Bi2O2S (space group #58) by HSE06 → cell volume V (10 atoms) 178.9 Å³
LuIrSi3 (space group #107) by HSE06 → unit cell volume 166.1 Å³, number of formula units Z 2, volume per atom 16.61 Å³
RbSrGa(PO4)2 (space group C222) by r2SCAN → conventional cell volume (Z = 4) 945.9 Å³
Al5As4Bi (space group #82) by PBEsol → volume of the conventional unit cell (Z = 2) 489.7 Å³
FeCo3Pd4Ni6 (space group #6) by HSE06 (remark: doubtful: the cell isn't fully relaxed) → unit-cell volume (Z = 1) 181.2 Å³
C12H12Br2Cl2AuN2 (space group #2) by HSE06+D3(BJ) → conventional cell volume (Z = 1) 382.6 Å³, volume per atom 12.34 Å³
PbCdInF7 (space group #8) by HSE06 → cell volume V (Z = 2) 322.4 Å³, volume per atom 16.12 Å³
ordered Cu2Ge0.125Si0.875Se2S (space group #6) by r2SCANh → conventional cell volume 941.8 Å³, number of atoms in the cell 48, volume per atom 19.62 Å³
Sc3MgO (space group Pm-3m) by r2SCAN+rVV10 → unit cell volume (5 atoms) 89.20 Å³, volume per atom 17.84 Å³
BaIrRhB2 (space group #119) by r2SCAN+SOC → unit cell volume 176.1 Å³, number of formula units Z 2, volume per atom 17.61 Å³
SrCuInS3 (space group #63) by PBEsol → conventional cell volume (24 atoms) 483.4 Å³, volume per atom 20.14 Å³
Ta (space group Fm-3m) by optB88-vdW → volume of the conventional unit cell 74.79 Å³, number of atoms in the cell 4, volume per atom 18.70 Å³
CdZnSe2 (space group #156) by PET-MAD-S 1.6 (machine-learned potential) → unit-cell volume 102.8 Å³, number of formula units Z 1
CsKInBi (space group #160) by PBEsol → unit cell volume (hexagonal axes, 12 atoms) 511.8 Å³, volume per atom 42.65 Å³
Rh9Ga5 (space group #12) by PBE → unit-cell volume 395.4 Å³, number of atoms in the cell 28, volume per atom 14.12 Å³
hexagonal La2O3 (space group P-3m1) by vdW-DF2 → unit-cell volume 88.93 Å³, number of formula units Z 1
Ti3Si2 (space group #127) by r2SCAN → unit-cell volume 151.4 Å³, number of atoms in the cell 10
LaPtAl (space group #12) by r2SCAN → unit cell volume 280.7 Å³, number of atoms in the cell 12
CsBiSTe (space group #160) by MACE-MPA-0 (machine-learned potential) → cell volume V (hexagonal axes, Z = 3) 439.7 Å³
Rh2Pt (space group #193) by PBEsol → conventional cell volume (Z = 4) 168.4 Å³, volume per atom 14.03 Å³
KBa11Ti9V3N24 (space group #35) by r2SCAN → volume of the conventional unit cell (96 atoms) 1508 Å³, volume per atom 15.71 Å³
PtTe5 (space group #65) by r2SCAN+rVV10 → conventional cell volume (12 atoms) 359.5 Å³
BaAc5Te8 (space group #82) by r2SCAN+rVV10 → conventional cell volume (Z = 2) 1006 Å³, volume per atom 35.92 Å³
VPd2 (space group #71) by MEAM (force field) → unit cell volume (Z = 2) 86.66 Å³, volume per atom 14.44 Å³